First-principles data

With r²SCAN, we obtain for Li3La4CuO4Te4 (P-42m) a formation energy from the elements of -2.41 eV per atom. With r²SCAN, we obtain for Sc2AgGa3 (P3m1) an absorptive part ε_2 of the interband dielectric function averaged from 800 to 2500 nm of 24. Calculations on Ca2MgGa3 (Cm) with r²SCAN (remark: metallic, and in good metals electrons carry most of the heat) yield a bulk-to-shear modulus ratio of 1.47, a compressional wave velocity of 4.87 km s⁻¹, a transverse speed of sound of 2.91 km s⁻¹, a Debye velocity of 3.22 km s⁻¹, a Θ_D of 339 K and a κ_ph,min of 0.75 W m⁻¹ K⁻¹. Calculations on UBC (uranium boron carbide) (Cmcm) with r²SCAN yield a B_0 of 187 GPa. Calculations on Fe2ZrGa2 (I4/mmm) with GGA-PBEsol (remark: doubtful) yield a c-axis lattice parameter of 11.09 Å. Calculations on NaTiSi2O6 (P-1) with r2SCAN+U yield a bulk-to-shear modulus ratio of 1.94, a compressional wave velocity of 7.70 km s⁻¹, a transverse speed of sound of 4.25 km s⁻¹, a Debye velocity of 4.74 km s⁻¹, a Θ_D of 633 K and a κ_ph,min of 1.8 W m⁻¹ K⁻¹. With r2SCAN+rVV10, we obtain for amorphous As8Se86S6 (remark: a learned potential made the glass) a density of 4.133 g/cc, an elastic modulus of 12.448 GPa, an average coordination number of 2.083, an average bond distance of 2.358 Å and a formation energy per atom (E_form) of 0.076 eV per atom. Calculations on Ir2AuZn3 (Cmmm) with r²SCAN yield a lowest ω_opt(Γ) (< 0 if imaginary) of 66.37 cm⁻¹.